tetragonal Al2CuMo (P4/mmm), biaxially strained by +2.4% in the (100) plane by PET-MAD-S 1.6 (machine-learned potential) → energy relative to the unstrained structure 8.152 meV per atom, mean biaxial stress (tension positive) 3.330 GPa
tetragonal BaSe3 (barium triselenide) (P-42_1m), Br_Se, lattice site 4e (0.19, 0.69, 0.48), growth environment where the defect forms most readily by r²SCAN+rVV10 with HSE06 band edges → ΔEf(q = +1) with the Fermi energy at the VBM 0.23 eV, ΔEf(q = 0) with the Fermi energy at the VBM 1.02 eV, ΔEf(q = -1) with the Fermi energy at the VBM 2.20 eV
tetragonal CdY2S4 (I-4m2) by HSE06 → calculated smallest direct gap 1.89 eV
V6RhPt (Pm-3) by r²SCAN → D(E) averaged from about 0.4 eV below to about 0.4 eV above EF 1.049 states/eV per atom
tetragonal GaInAsP (P-4m2), under uniaxial strain of -1.5% in the [001] direction by r²SCAN+D3(BJ)-ATM → atomic volume 23.8 Å3/atom
trigonal SrZrAs2O8 (P-3m1) by r²SCAN → stiffness matrix element C11 158 GPa, stiffness matrix element C12 81.2 GPa, stiffness matrix element C13 31.1 GPa, stiffness matrix element C33 102 GPa, stiffness matrix element C44 39.4 GPa, stiffness matrix element C14 16.2 GPa
orthorhombic Sn2Ag8Mg (Immm) by r²SCAN → Re(ε) at 633 nm -19, ε2 at 633 nm 10
rhombohedral Zn8SSe7 (R3m), neutral S_Se (site 7 of 7), supercell of 48 atoms by HSE06 → average outward relaxation of the first-neighbor shell around the defect -0.087 Å, largest displacement magnitude among host-lattice atoms 0.098 Å
orthorhombic Ga2BaSe4 (Cccm), biaxially strained by +1.5% in the (010) plane by r²SCAN → average electron effective mass 0.40 m0
Tl3Mg2CoF9 (P-3m1) by HSE06 → size of the largest magnetic moment inside any cobalt atomic sphere 2.68 Bohr magnetons
monoclinic InKRb2I3Br (Pm) by HSE06 → atomic volume 46.2 Å3/atom
cubic InTaFe2 (Fm-3m) by r²SCAN → density of states at the Fermi energy including spin-orbit interaction 0.37 per eV per atom
Nb3Mo3PtAl (R3) by GGA-PBEsol → minimum optical phonon frequency ω_min at the Γ point (imaginary modes negative) 106.4 cm^-1
Al2S3 (Cc) by r²SCAN → electron effective mass along a direction 2° from the reciprocal axis c* 0.32 m0, electron effective mass along b 0.80 m0, electron effective mass me* at 2° from a 1.7 m0
ZnO (Pnma), (001) surface, 10.4 Å film by LDA → conduction band minimum below the vacuum level 4.68 eV [experimental value: ZnO (wurtzite, P63mc): surface electron affinity 4.35 eV]
Si4Sn3Ge (P-43m), As substituting for Ge, 1 in 4 by r²SCAN → lattice parameter a 5.909 Å, average distance from the dopant site to its 4 nearest neighbors 2.502 Å, relative variation of the volume per atom 0.543 %
Sn3Se4 (C2/m) by r²SCAN+rVV10 → bandgap calculated with spin–orbit coupling (SOC) 0.00 eV
hexagonal potassium bismuthide (P6_3cm) by r²SCAN+rVV10 → Vzz(Bi) 6.34 ×10²¹ V/m², ηQ(Bi) 0.07, magnitude of e²qQ/h at the Bi site 64.7 MHz, highest Bi NQR frequency 10.8 MHz
a-Ge30Sn9Te61 by r²SCAN+rVV10 (remark: a learned potential made the glass) → density ρ 5.618 g/cm3, modulus of elasticity 24.553 GPa, mean number of nearest neighbours 2.810, mean nearest-neighbour bond distance 2.774 Å, formation energy relative to the pure elements 0.014 eV atom⁻¹
rhombohedral Al2Ag3F9 (R-3c) by r²SCAN → average electron effective mass 0.51 m0
C16H24CoN2O14S2 (P-1) by r²SCAN+rVV10 → atomic volume 9.5 Å3/atom
monoclinic TiUBr6 (C2/m) by r²SCAN+U+rVV10 → Vzz(Ti) -6.15 ×10²¹ V/m², ηQ(Ti) 0.11, magnitude of e²qQ/h at the Ti site 36.7 MHz, highest Ti NQR frequency 7.86 MHz
orthorhombic W3MoTe8 (Imm2), Bi_Te (site 2 of 4), 6.25% Bi-doped by r²SCAN+rVV10 → lattice parameter a 3.548 Å, b-axis length 28.62 Å, lattice constant c 6.121 Å, average distance from the dopant site to its 3 nearest neighbors 2.860 Å, relative variation of the volume per atom 0.299 %
monoclinic Bi2Ge3S6 (C2/m) by r²SCAN → average partial charge on bismuth by Bader partitioning 1.33 e, average partial charge on germanium by Bader partitioning 0.89 e, average partial charge on sulfur by Bader partitioning -0.89 e
BiNbO4 (C2/c) by r²SCAN → shear modulus of elasticity 65.6 GPa, modulus of elasticity 164 GPa, Poisson ratio (ν) 0.25, density ρ 7.26 g/cm3, bulk modulus (K) 109 GPa, AU 1.3 [experimental value: BiNbO4 (phase not stated): density 7.297 g/cm³ (from XRD lattice parameters)]
triclinic Na5Ca2Fe3P6O24 (P1) by r²SCAN+U → P–O nearest-neighbor distance 1.50 Å, Fe–O nearest-neighbor distance 1.91 Å, Ca–O nearest-neighbor distance 2.21 Å, Na–O nearest-neighbor distance 2.26 Å
orthorhombic Ga5Rh6Hf (Cmmm) by r²SCAN → atomic volume 14.1 Å3/atom
MnTiSe3 (P21/m) by r²SCAN + SOC → μ_orb of Mn (spins ∥ b) 0.010 Bohr magnetons, μ_orb of Ti (spins ∥ b) -0.011 Bohr magnetons, orbital moment of Mn with magnetisation in the [0.47 0 1] direction 0.010 Bohr magnetons, orbital moment of Ti with magnetisation in the [0.47 0 1] direction -0.002 Bohr magnetons
monoclinic Al2Cu2TeS3 (C2), Al_Cu by HSE06 (remark: further charges may be stable) → ε(2+/0) − Ev 1.32 eV, Ec − ε(2+/0) 1.06 eV
orthorhombic SbF3 (antimony trifluoride) (Cmcm) by rVV10 (remark: doubtful: it relaxed to a cell whose proportions differ from the given one's by over 8%) → minimum optical phonon frequency ω_min at the Γ point (imaginary modes negative) -129.5 cm^-1
rhombohedral GaInS2 (R3m), under uniaxial strain of +1% in the [0001] direction by PET-OMat-S+D3(BJ) (machine-learned potential) (remark: without LO-TO splitting) → ω_max(Γ) 331 cm^-1
tetragonal CoRuSc4 (P4/mmm), biaxially strained by +1% in the (001) plane by PBEsol+DMFT → calculated electronic band gap 0.00 eV